{"compound": "FeNiPd14", "space_group": "Amm2", "method": "r2SCAN", "nearest neighbours (Ni–Pd) [Å]": 2.61, "nearest neighbours (Fe–Pd) [Å]": 2.63, "nearest neighbours (Pd–Pd) [Å]": 2.70}
{"compound": "Mg2InO4", "space_group": "Cm", "method": "r2SCAN", "formation energy [eV per atom]": -2.26}
{"compound": "ordered MgTe0.75S0.25", "space_group": "Pmn21", "system": "native S interstitial, at the chemical potential limit most favorable to the defect", "method": "r2SCAN+rVV10 with HSE06 band edges", "formation energy with Fermi level in mid gap [eV]": 1.96}
{"compound": "BaRaCaSeO6", "space_group": "F-43m", "system": "fixed BaRaCaTeO6 cell", "method": "HSE06", "theoretical smallest direct gap [eV]": 3.527}
{"compound": "Ba3Mo2O9", "space_group": "R-3m", "method": "r2SCAN", "elastic constant C33 [GPa]": 164.1, "elastic constant C44 [GPa]": 47.19, "Poisson's ratio (Hill average)": 0.267, "longitudinal speed of sound in a polycrystal [km/s]": 5.372, "transverse speed of sound in a polycrystal [km/s]": 3.027, "elastic Debye temperature [K]": 414.8}
{"compound": "niobium arsenide (001) covered by hafnium nitride (100), lattice match 2", "method": "r2SCAN+rVV10", "shortest distance across [Å]": 2.31}
{"compound": "zinc azide", "space_group": "P21/c", "method": "r2SCAN and r2SCAN+rVV10", "electronic permittivity": 3.03, "ionic permittivity": 2.43, "refractive index": 1.74, "birefringence": 0.368, "reflectance below the gap": 0.073, "electronic polarisability [Å³ per formula unit]": 8.99}
{"compound": "1T-zirconium diselenide", "space_group": "P-3m1", "system": "Ho incorporated on the Zr sublattice", "method": "r2SCAN+rVV10 with HSE06 band edges", "remark": "4f levels left out", "transition level above valence band (0/-1) [eV]": 0.01, "transition level below conduction band (0/-1) [eV]": 0.96}
{"compound": "Co6Si2B (11-20) surface", "space_group": "P-62m", "system": "outermost layer Co, subsurface 2 Co and, on the other side, outermost layer 2 Co, subsurface Si2B", "method": "r2SCAN", "mean surface energy [J/m²]": 2.33, "mean tensile surface stress averaged over directions [N/m]": 2.2}
{"compound": "BiCu3Fe4O12 (100) surface", "space_group": "Im-3", "method": "r2SCAN+U", "surface ionization energy [eV]": 5.93}
{"compound": "Ca2Pd5Zn2Ga", "space_group": "P4/mbm", "method": "r2SCAN", "formation energy [eV per atom]": -0.67}
{"compound": "Cs4CaMg3F12", "space_group": "R-3m", "method": "r2SCAN", "highest phonon frequency [cm-1]": 550, "highest longitudinal phonon frequency at gamma [cm-1]": 550, "mean phonon frequency [cm-1]": 230, "Debye temperature of the mean phonon frequency [K]": 442, "widest phonon gap [cm-1]": 14, "zero point energy [meV/atom]": 42.8}